Computed values

Task: estimate the r²SCAN+U+rVV10 shifted to the HSE06 gap result for FeCl6 [P-1, no. 2].
Answer: calculated absorption onset relative to the band gap 0.06 eV and ideal solar cell efficiency for a 0.5 μm thick absorber with direct absorption only 31.3 %

Q: What does r²SCAN+rVV10 shifted to the HSE06 gap give for CdIn4P4S [R3m]?
A: The calculated absorption onset relative to the band gap is 0.12 eV, the photon energy at which the direct absorption coefficient reaches 10 μm⁻¹ is 2.76 eV, the direct absorption coefficient at 589 nm is 4.7 per μm and the ideal solar cell efficiency for a 0.5 μm thick absorber with direct absorption only is 29.1 %.

Q: What does r²SCAN+rVV10 shifted to the HSE06 gap give for TlSbP2S6 [P21]?
A: The calculated absorption onset relative to the band gap is 0.23 eV, the photon energy at which the direct absorption coefficient reaches 10 μm⁻¹ is 3.03 eV, the direct absorption coefficient at 589 nm is 0.00 per μm and the ideal solar cell efficiency for a 0.5 μm thick absorber with direct absorption only is 6.3 %.